DFT results

At the r2SCAN meta-GGA level, As1 Ba1 Mn2 P1 in I4mm, No. 107 (absolute temperature 600 K) shows a phonon thermal conductivity of 2.0 W/m-K, a lattice thermal conductivity κ_pure of isotopically pure material of 2.0 W/m-K, a lattice thermal conductivity at a crystallite size of 100 nm of 1.6 W/m-K, a lattice thermal diffusivity of 1.1 mm²/s, a volumetric heat capacity at constant volume of 1.83 MJ/(m³ K) and a heat-capacity-weighted anharmonic phonon linewidth as a percentage of frequency of 2.6. At the HISS level, In3 Ru1 in P4₂/mnm, No. 136 (uniaxial strain ε = +1.6% along [110]) shows a cell volume per atom of 22.1 Å³/atom. According to r2SCAN meta-GGA, Mg5Rh2Zn5 in C2/m has a spectral width of the hyperbolic regime of 0.00 eV and an avg. Im ε_inter for λ from 800 to 2500 nm of 31. According to PBEsol+DMFT at 600 K, Ba8 Cr4 Ge2 Hf5 O20 Sc2 V2 in P4/mmm, No. 123 (double counting: following, bands: pbesol, kelvin: 600) has a magnetic-ion share of the DMFT DOS at the gap edge where that share is smaller (0 if gapless or if a wide band sets the gap) of 0.00 %. At the r2SCAN meta-GGA level, Co7 W1 in P6̄m2, No. 187 (absolute temperature 300 K) (remark: metallic, and in good metals electrons carry most of the heat; the lattice part leaves out scattering by electrons, so may be too high) shows an electronic thermal conductivity at 300 K from the Wiedemann–Franz law (PBEsol) of 27 W/m-K, a phonon thermal conductivity of 8.5 W/m-K, a lattice thermal conductivity κ_pure of isotopically pure material of 8.5 W/m-K, a lattice thermal conductivity at a crystallite size of 100 nm of 6.4 W/m-K, a lattice thermal diffusivity of 2.5 mm²/s, a volumetric heat capacity at constant volume of 3.45 MJ/(m³ K) and a heat-capacity-weighted anharmonic phonon linewidth as a percentage of frequency of 0.90. According to r2SCAN meta-GGA, Cu1 Pd1 Ta1 Ti1 in P4mm, No. 99 has a nearest-neighbour Ta–Cu distance of 2.65 Å and a nearest-neighbour Ti–Pd distance of 2.66 Å. According to r2SCAN with HSE06 band edges, Hᵢ in Ag1 As1 O5 Sn1 in C2/c, No. 15 has a (0/+) level relative to the valence band maximum of 2.25 eV and a (0/+) level's depth below the conduction band minimum of 0.04 eV. According to HSE06 hybrid DFT, Au1 Cs1 Mg1 Se2 in Cmme, No. 67 has a calculated bandgap of 2.96 eV. According to r2SCAN with HSE06 band edges, Tb_Mg in magnesium silicon phosphide (MgSiP₂) in Pna2₁, No. 33 (in the growth limit that most favours this defect) has a formation energy (charge +1, Fermi level at VBM) of 0.14 eV, a formation energy (charge 0, Fermi level at VBM) of 2.30 eV, a formation energy (charge -1, Fermi level at VBM) of 4.77 eV, a formation energy (charge -2, Fermi level at VBM) of 7.59 eV and a formation energy (charge -3, Fermi level at VBM) of 10.82 eV. According to r2SCAN meta-GGA, Ti3Ir2Zn3 in P-62m has a cell volume per atom of 15.6 Å³/atom. At the r2SCAN+rVV10 level, Cl6 Cs1 Li1 Pt1 in P312, No. 149 shows an electron DOS effective mass of 12 m_0, a 300 K effective density of conduction-band states N_C of 1e+21 cm⁻³, an energy separation to the next conduction band of 0.03 eV, a m_h of 11 m_0, a m_dh* of 14 m_0 and a valence-band effective DOS at 300 K of 1.4e+21 cm⁻³. According to rev-vdW-DF2, C4 Si1 Sn5 in R3m, No. 160 has a calculated bandgap of 0.00 eV. According to r2SCAN with HSE06 band edges, La_Ca in Ca1 Cu1 N1 in P4₂/mmc, No. 131 (in the growth limit that most favours this defect) (remark: further charges may be stable) has a formation energy (charge +1, Fermi level at VBM) of -0.49 eV and a formation energy (charge 0, Fermi level at VBM) of 0.88 eV. At the r2SCAN+rVV10 with HSE06 band edges level, N_O in Bi2 O5 Te1 in Aem2, No. 39 (position 8d, fractional coordinates 0.43, 0.14, 0.21, growth limit with the lowest E_form for this defect) shows a formation energy (charge +1, Fermi level at VBM) of 2.48 eV, a formation energy (charge 0, Fermi level at VBM) of 3.76 eV and a formation energy (charge -1, Fermi level at VBM) of 4.65 eV. At the r2SCAN meta-GGA level, LaRh3BAs in Cmcm shows a La 5d PDOS at E_F (states/eV/La atom) of 0.35, a La 4f PDOS at E_F (states/eV/La atom) of 0.050, a Rh 4d PDOS at E_F (states/eV/Rh atom) of 0.40, a B 2p PDOS at E_F (states/eV/B atom) of 0.094, an As 4s PDOS at E_F (states/eV/As atom) of 0.012 and an As 4p PDOS at E_F (states/eV/As atom) of 0.36. According to DFT-LDA, krypton (Kr) in P6₃/mmc, No. 194 has a cell volume per atom of 37.8 Å³/atom. According to r2SCAN meta-GGA, As1 C2 Ga1 Ta4 in P6̄m2, No. 187 has an elastic shear modulus of 126 GPa, a Young's modulus E of 316 GPa, a ν of 0.26, a density of 13 g/cm3, a bulk modulus (K) of 216 GPa and a universal anisotropic index of 0.55. According to r2SCAN meta-GGA, Au2 In1 Y2 (110) in P4/mbm, No. 127 (outermost layer half a layer of In, subsurface Y) has a WF of 3.87 eV. At the r2SCAN+rVV10 level, amorphous Zr60W40 oxide (remark: a learned potential made the glass; this method failed its lab check; its conductivities tend to be low) shows an Allen-Feldman thermal conductivity at 600 K of 0.857 W/m-K. At the r2SCAN meta-GGA level, magnesium germanium nitride (MgGeN₂) in Cm, No. 8 (absolute temperature 600 K) shows a frequency below which phonons contribute 50% of κ_L of 110 cm^-1 and a frequency below which phonons contribute 90% of κ_L of 253 cm^-1. According to r2SCAN meta-GGA, Pd6 Sc1 Ta1 in P4/mmm, No. 123 has an elastic shear modulus of 90.4 GPa, a Young's modulus E of 234 GPa, a ν of 0.30, a density of 11.6 g/cm3, a bulk modulus (K) of 191 GPa and a universal anisotropic index of 0.28. At the r2SCAN+rVV10 level, Ta2NiSe5 in Cmcm shows a density of 7.65 g/cm3. At the DD-RSH-CAM level, N on As's site in Ti2RhIrAs2 in Pm (site 1b at 0.12 0.5 0.88) shows a (-/0) level's depth below the conduction band minimum of 1.15 eV, a (2-/-) level relative to the valence band maximum of 0.80 eV, a (2-/-) level's depth below the conduction band minimum of 0.76 eV, a (3-/2-) level relative to the valence band maximum of 1.03 eV and a (3-/2-) level's depth below the conduction band minimum of 0.53 eV. At the HSE06 + SOC level, electrons in Nb3S5 in P1 shows a highest power factor normalised by the relaxation time at 300 K of 2.9 ×10¹⁰ W/(m K² s), a highest power factor normalised by the relaxation time at 600 K of 1.2 ×10¹⁰ W/(m K² s) and a highest power factor normalised by the relaxation time at 900 K of 0.051 ×10¹⁰ W/(m K² s). According to DFT-LDA, Ag2ZnSiS4 in Pc has a calculated lowest direct band-gap energy E_dir of 1.913 eV. In the lab, it shows an optical gap of 3.28 eV. At the r2SCAN meta-GGA level, Pd4 Sn1 Ti1 Zn2 in P4/mmm, No. 123 shows an elastic shear modulus of 27.2 GPa, a Young's modulus E of 77.1 GPa, a ν of 0.42, a density of 9.78 g/cm3, a bulk modulus (K) of 153 GPa and a universal anisotropic index of 18. According to r2SCAN meta-GGA, WO3 in P212121 (at 300 K) has a phonon thermal conductivity of 7.8 W/m-K, a lattice thermal conductivity κ_pure of isotopically pure material of 7.9 W/m-K, a lattice thermal conductivity at a crystallite size of 100 nm of 6.4 W/m-K, a lattice thermal diffusivity of 3.5 mm²/s, a volumetric heat capacity at constant volume of 2.27 MJ/(m³ K) and a heat-capacity-weighted anharmonic phonon linewidth as a percentage of frequency of 1.7. According to HSE06 hybrid DFT, Se2S in P21 has a calculated min. direct gap of 2.22 eV, a calculated E_g (with SOC) of 2.08 eV and a calculated lowest direct energy gap with spin–orbit effects of 2.08 eV. According to r2SCAN+rVV10, La5SbSe4 in I4/mmm has a formation energy per atom of -2.11 eV/atom. At the vdW-DF-cx level, KAg2PS4 in I-42m shows a formation energy per atom of -0.49 eV/atom. According to PBEsol + SOC, B19 WIr in Pmma has a plasma frequency along the a axis of 5.8 eV, a Drude plasma frequency along b of 6.5 eV and a c-axis plasma frequency of 5.7 eV. According to r2SCAN meta-GGA, Ce3 O2 Se3 in I4/mmm, No. 139 has a formation energy per atom of -2.81 eV/atom.